Calculated properties

Formula, Symmetry, Method, Monolayer thickness between outermost atomic centers [angstrom], Lattice strain on going from bulk to free-standing monolayer [%], Basal spacing of the crystal [angstrom], Shortest interlayer contact distance d_min [angstrom]
Ti2MoTe6 (titanium molybdenum telluride), #12, r2SCAN+rVV10, 3.56, 0.0, 6.99, 4.04